{"compound": "CsIO3", "space_group": "R3m", "method": "optPBE-vdW", "unit-cell volume (hexagonal axes) [Å³]": 316.1, "number of formula units Z": 3}
{"compound": "LiMg3Ge", "space_group": "P4/nmm", "method": "DFT (r2SCAN)", "unit-cell volume (Z = 2) [Å³]": 217.3}
{"compound": "N4SnTiV", "space_group": "No. 36", "method": "DFT (r2SCAN)", "unit-cell volume (Z = 4) [Å³]": 286.8}
{"compound": "La3S7Ta", "space_group": "No. 63", "method": "hybrid DFT (HSE06)", "unit-cell volume [Å³]": 1062, "number of atoms in the cell": 44}
{"compound": "CN2VW2", "space_group": "No. 8", "method": "DFT (PBE)", "unit-cell volume [Å³]": 117.8, "number of formula units Z": 2}
{"compound": "zinc blende GaN", "space_group": "No. 216", "method": "DFT (PBEsol)", "unit-cell volume (Z = 4) [Å³]": 91.03}
{"compound": "Nb5N6", "space_group": "P63/mcm", "method": "DFT (r2SCAN)", "unit-cell volume (Z = 2) [Å³]": 244.6, "volume per atom [Å³]": 11.12}
{"compound": "O6Ti2V", "space_group": "No. 136", "method": "r2SCAN+rVV10", "unit-cell volume (Z = 2) [Å³]": 182.3}
{"compound": "B2CaO13S3", "space_group": "No. 11", "method": "DFT (r2SCAN)", "unit-cell volume (Z = 2) [Å³]": 429.4}
{"compound": "IrRu4Sc5", "space_group": "No. 123", "method": "DFT (r2SCAN)", "unit-cell volume (10 atoms) [Å³]": 163.1}
{"compound": "HfRe3S4Te4", "space_group": "No. 160", "method": "DFT (PBEsol)", "unit-cell volume (hexagonal axes) [Å³]": 800.4, "number of formula units Z": 3}
{"compound": "AlAs3Ga2", "space_group": "No. 156", "method": "PET-MAD-S 1.6 (machine-learned potential)", "unit-cell volume [Å³]": 137.1, "number of atoms in the cell": 6}
{"compound": "AlSi2Zr2", "space_group": "No. 71", "method": "DFT (r2SCAN)", "unit-cell volume [Å³]": 171.7, "number of formula units Z": 2}
{"compound": "CaNbO8Ta2", "space_group": "No. 8", "method": "DFT (r2SCAN)", "unit-cell volume (24 atoms) [Å³]": 345.3}
{"compound": "Cd2CuMgSe4", "space_group": "No. 121", "method": "MACE-MPA-0 (machine-learned potential)", "unit-cell volume [Å³]": 439.2, "number of formula units Z": 2}
{"compound": "Ga2LaNi2", "space_group": "No. 139", "method": "DFT (r2SCAN)", "unit-cell volume [Å³]": 176.4, "number of formula units Z": 2}
{"compound": "Cl6TaTl", "space_group": "No. 15", "method": "r2SCAN+rVV10", "unit-cell volume (Z = 4) [Å³]": 826.2}
{"compound": "Al2N4ZnZr", "space_group": "No. 6", "method": "r2SCANh", "unit-cell volume (Z = 1) [Å³]": 95.55}
{"compound": "Si3Tb4Zn", "space_group": "No. 25", "method": "DFT (r2SCAN)", "unit-cell volume [Å³]": 179.6, "number of formula units Z": 1, "volume per atom [Å³]": 22.45}
{"compound": "CuIr2Tm2", "space_group": "No. 71", "method": "DFT (r2SCAN)", "unit-cell volume (10 atoms) [Å³]": 187.2}
{"compound": "AsInTe", "space_group": "No. 62", "method": "r2SCAN+rVV10", "unit-cell volume [Å³]": 362.6, "number of formula units Z": 4}
{"compound": "Cu4O3", "space_group": "No. 141", "method": "DFT (LDA)", "unit-cell volume [Å³]": 315.8, "number of formula units Z": 4}
{"compound": "CSi9", "space_group": "No. 8", "method": "DFT (PBE)", "unit-cell volume [Å³]": 366.4, "number of formula units Z": 2}
{"compound": "Ba2MoPdTe4", "space_group": "No. 1", "method": "DFT (r2SCAN)", "unit-cell volume [Å³]": 1656, "number of atoms in the cell": 48, "volume per atom [Å³]": 34.51}